DFT results

At the HISS level, orthorhombic titanium iron oxide TiFeO$_3$ (Amm2) (remark: another spin order may be lower) shows a magnetic moment per formula unit of 4.0 μB.
According to HSE06, tetragonal Gd$_2$Y$_2$O$_4$TeF$_2$ (I4/mmm) has a magnetic moment per formula unit of 0.00 μB.
According to r2SCAN, tetragonal lithium molybdenum oxide Li$_2$MoO$_4$ (I$\bar{4}$2d) has a magnetic moment per formula unit of 0.00 μB.
According to PBEsol, VReS2Se2 (P-6m2) (remark: another spin order may be lower) has a magnetic moment per formula unit of 0.87 μB.
According to r2SCAN, orthorhombic hafnium tantalum carbide Hf$_2$TaC$_3$ (Immm) has a magnetic moment per formula unit of 0.00 μB.
According to LDA, tetragonal Ta-Mn-Ru compound Ta$_2$MnRu (P4/mmm) has a magnetic moment per formula unit of 0.00 μB.
According to r2SCAN+rVV10, monoclinic strontium yttrium scandium telluride SrYScTe$_4$ (P2/m) has a magnetic moment per formula unit of 0.00 μB.
At the r2SCAN level, tetragonal Ta-Ag compound Ta$_8$Ag (I4/mmm) shows a magnetic moment per formula unit of 0.00 μB.
At the r2SCAN+rVV10 level, monoclinic lead platinum iodide Pb$_2$PtI$_6$ (C2/m) shows a magnetic moment per formula unit of 0.00 μB.
At the PBEsol+SOC level, Co3Ge (Pm-3m) shows a magnetic moment per formula unit of 3.10 μB.
At the r2SCAN+D4 level, monoclinic lithium silver chloride LiAgCl$_4$ (C2/c) shows a magnetic moment per formula unit of 0.00 μB.
At the r2SCAN level, monoclinic Fe$_2$Se$_3$S (Pm) shows a magnetic moment per formula unit of 0.00 μB.
According to r2SCAN, trigonal manganese mercury sulfide Mn$_5$Hg$_3$S$_8$ (P3m1) (remark: not the ground state) has a magnetic moment per formula unit of 25.00 μB.
According to r2SCAN, orthorhombic cesium copper palladium fluoride CsCuPdF$_5$ (Imma) has a magnetic moment per formula unit of 0.00 μB.
According to r2SCAN, cubic titanium hydride TiH$_3$ (Fm$\bar{3}$m) has a magnetic moment per formula unit of 0.58 μB.
According to r2SCAN+rVV10, rhombohedral K$_2$Zr(BO$_3$)$_2$ (R$\bar{3}$m) has a magnetic moment per formula unit of 0.00 μB.